We ran PBE+D3(BJ) on the neutral C interstitial (C_i) in beta-tin Si in I41/amd (calculated in a cell of 32 atoms) and found that its N(E) within ~0.4 eV of E_F is 0.361 states/eV per atom.